DFT results

According to PET-OMat-S (machine-learned potential), Mn4CN (Fdd2) has a volume of the conventional unit cell (Z = 8) of 469.5 Å³. At the r2SCAN level, Cs2KPbF8 (P2/m) shows a unit cell volume (Z = 1) of 257.2 Å³. According to r2SCAN, La3ZnAlS7 (P63) has a volume of the unit cell of 559.4 Å³, a number of atoms in the cell of 24 and a volume per atom of 23.31 Å³. According to PBEsol, BiInSb2S6 (Imm2) has a volume of the conventional unit cell of 450.6 Å³ and a number of atoms in the cell of 20. According to B3LYP, SCOC (Sr2CuO2Cl2) (I4/mmm) has a conventional cell volume of 263.8 Å³, a number of formula units Z of 2 and a volume per atom of 18.84 Å³. At the HSE06 level, BaSi2 (P6/mmm) shows a volume of the conventional unit cell of 74.45 Å³ and a number of atoms in the cell of 3. At the PBEsol level, ScGaN2 (Pmn21) shows a unit cell volume of 101.1 Å³, a number of formula units Z of 2 and a volume per atom of 12.63 Å³. At the r²SCAN+rVV10 level, C4H16Cl6N2Sn (Pnnm) shows a volume of the conventional unit cell (Z = 2) of 726.7 Å³ and a volume per atom of 12.53 Å³.